At the r2SCAN+rVV10 level, monoclinic NbTe4I [P21/c] shows an energy above hull of 0.0 meV/atom, a cohesive energy of 3.42 eV/atom, a density of 6.05 g/cm³ and a formation energy with spin-orbit coupling of -0.373 eV/atom.

At the r2SCAN+U level, Ba6Mn5O16 [Cmce] shows an energy above hull of 0.0 meV/atom and a density of 5.96 g/cm³.

At the r2SCAN+rVV10 level, monoclinic K2Y2HfSe6 [C2/m] shows an energy above hull of 14 meV/atom, a cohesive energy of 4.94 eV/atom, a density of 4.64 g/cm³ and a formation energy with spin-orbit coupling of -1.904 eV/atom.

According to r2SCAN, orthorhombic K3AuGe4 [Pmmn] has an energy above hull of 0.0 meV/atom, a cohesive energy of 3.00 eV/atom, a density of 4.13 g/cm³ and a formation energy with spin-orbit coupling of -0.317 eV/atom.

According to r2SCAN, monoclinic K3AlO3 [C2/m] has an energy above hull of 0.0 meV/atom, a cohesive energy of 4.27 eV/atom and a density of 2.66 g/cm³.

According to r2SCAN+U, tetragonal Ba3CoO5 [I4/mcm] has an energy above hull of 0.0 meV/atom and a density of 5.92 g/cm³.

At the r2SCAN+rVV10 level, rhombohedral SrPb2P2 [R-3m] shows an energy above hull of 0.0 meV/atom, a cohesive energy of 3.68 eV/atom, a density of 6.61 g/cm³ and a formation energy with spin-orbit coupling of -0.588 eV/atom.

At the r2SCAN+U level, triclinic Ca2Cu(SeO2Cl)2(SeO3)2 [P-1] shows an energy above hull of 9 meV/atom and a density of 3.66 g/cm³.

At the r2SCAN level, rhombohedral LiBa3RuO6 [R-3c] shows an energy above hull of 0.0 meV/atom, a cohesive energy of 5.20 eV/atom and a density of 6.00 g/cm³.

According to r2SCAN+U, triclinic Li6MnFe3(PO4)6 [P1] has an energy above hull of 20 meV/atom and a density of 3.13 g/cm³.

According to r2SCAN, Zn(NO3)2 [Pa-3] has an energy above hull of 6 meV/atom, a cohesive energy of 3.70 eV/atom and a density of 3.00 g/cm³.

At the r2SCAN level, cubic LiCoC4O4 [P-43m] shows an energy above hull of 338 meV/atom, a cohesive energy of 5.66 eV/atom and a density of 1.72 g/cm³.

According to r2SCAN, tetragonal Eu2ClF3 [P-4m2] has an energy above hull of 175 meV/atom, a cohesive energy of 5.01 eV/atom and a density of 5.71 g/cm³.

According to r2SCAN, monoclinic Na3NdBi2S6 [C2/m] (remark: 4f levels left out) has an energy above hull of 0.0 meV/atom, a density of 4.73 g/cm³ and a formation energy with spin-orbit coupling of -1.230 eV/atom.

At the r2SCAN level, orthorhombic KCe2CuS4 [Cmcm] shows an energy above hull of 0.0 meV/atom, a cohesive energy of 4.97 eV/atom and a density of 4.20 g/cm³.

At the r2SCAN+U level, monoclinic Mn3Fe(PO4)4 [Pm] shows an energy above hull of 14 meV/atom and a density of 3.62 g/cm³.

At the r2SCAN+rVV10 level, triclinic C11H9NO2Se [P-1] shows an energy above hull of 368 meV/atom, a cohesive energy of 4.95 eV/atom and a density of 1.79 g/cm³.

At the r2SCAN+U level, Ga2V2O7 [C2/c] shows an energy above hull of 77 meV/atom and a density of 4.48 g/cm³.

According to r2SCAN, monoclinic ordered Hg0.5Zn0.5S [Cm] has an energy above hull of 29 meV/atom, a cohesive energy of 2.54 eV/atom, a density of 6.09 g/cm³ and a formation energy with spin-orbit coupling of -0.590 eV/atom.

According to r2SCAN, monoclinic Nd3Si2S8Br [C2/c] (remark: 4f levels left out) has an energy above hull of 0.0 meV/atom and a density of 4.15 g/cm³. Measurements on Nd3Si2S8Br (C2/c) find a density of 4.261 g/cm³ (single crystal, calculated from the X-ray cell).

According to r2SCAN, monoclinic Ba2SrF8 [C2/m] has an energy above hull of 33 meV/atom, a cohesive energy of 4.59 eV/atom and a density of 4.96 g/cm³.

According to r2SCAN, monoclinic Nb12O29(SeO4) [C2] has an energy above hull of 0.0 meV/atom, a cohesive energy of 6.47 eV/atom and a density of 4.52 g/cm³.

At the r2SCAN level, monoclinic La2YInO6 [P21/c] shows an energy above hull of 13 meV/atom, a cohesive energy of 6.42 eV/atom and a density of 6.54 g/cm³.

At the r2SCAN+rVV10 level, triclinic CaBr4 [P-1] shows an energy above hull of 16 meV/atom, a cohesive energy of 2.99 eV/atom and a density of 3.91 g/cm³.

At the r2SCAN+rVV10 level, triclinic C13H12O2S2 [P-1] shows an energy above hull of 237 meV/atom, a cohesive energy of 4.90 eV/atom and a density of 1.50 g/cm³.

According to r2SCAN, monoclinic Cd5(BO3)3F [Cm] has an energy above hull of 1 meV/atom, a cohesive energy of 4.77 eV/atom and a density of 5.82 g/cm³.

At the r2SCAN+rVV10 level, orthorhombic La2OSe2 [Pnma] shows an energy above hull of 5 meV/atom, a cohesive energy of 6.23 eV/atom and a density of 5.97 g/cm³.

According to r2SCAN+U, triclinic SrYCoO4 [P1] has an energy above hull of 54 meV/atom and a density of 5.99 g/cm³.

At the r2SCAN+rVV10 level, FrRbVSe3 [C2/m] shows an energy above hull of 9 meV/atom, a density of 4.66 g/cm³ and a formation energy with spin-orbit coupling of -1.243 eV/atom.

At the r2SCAN level, rhombohedral Na3Cu3P2 [R-3m] shows an energy above hull of 0.0 meV/atom, a cohesive energy of 3.12 eV/atom and a density of 3.65 g/cm³.

According to r2SCAN, rhombohedral Rb3Tl3SnO8 [R-3m] has an energy above hull of 2 meV/atom, a cohesive energy of 3.58 eV/atom, a density of 7.11 g/cm³ and a formation energy with spin-orbit coupling of -1.263 eV/atom.

According to r2SCAN, Ba2CaPd3O6 [Fmmm] has an energy above hull of 0.0 meV/atom, a cohesive energy of 4.85 eV/atom and a density of 6.42 g/cm³.